Computed values

With derived from perturbation theory for the dielectric response (r2SCAN), we obtain for K2NiTe2 in Immm a largest principal refractive index of 3.20 and a mean Born charge of Ni of 0.03 e. With derived from perturbation theory for the dielectric response (r2SCAN), we obtain for the bismuth molybdenum oxide Bi2MoO6 in Aea2, #41 a largest principal refractive index of 2.47 and a largest principal Born charge of Mo of 7.92 e. With derived from perturbation theory for the dielectric response (r2SCAN), we obtain for VO2F in Cc, #9 a largest principal refractive index of 2.55 and a largest principal Born charge of V of 7.81 e. With derived from perturbation theory for the dielectric response (r2SCAN), we obtain for LiPb2InS4 in C2/m a largest principal refractive index of 3.13 and a mean Born charge of In of 4.37 e. With derived from perturbation theory for the dielectric response (r2SCAN), we obtain for the mercury tin sulfide Hg2Sn3S8 in C2/m, #12 a largest principal refractive index of 2.93 and a mean Born charge of Sn of 4.08 e. With derived from perturbation theory for the dielectric response (r2SCAN), we obtain for Rb2ZrS4 in Pbca a largest principal refractive index of 2.27 and a largest principal Born charge of Zr of 6.10 e.